Compound; Space group; Method; Colour CIELAB (L*); Colour CIELAB (a*); Colour CIELAB (b*); Colour CIELAB (C*)
IrAgIn4; #140; r2SCAN meta-GGA; 77; 3; 2; 4
CrPt2Au; #123; r2SCAN meta-GGA; 83; -1; -2; 2